Simulation summary

r2SCAN+rVV10 gives Ca<sub>8</sub>NiCu<sub>2</sub> (space group C2/m) a colour parameter L* of 86, a CIELAB a* of -2, a CIE 1976 b* coordinate of 8 and a C* value in CIELAB color space of 8.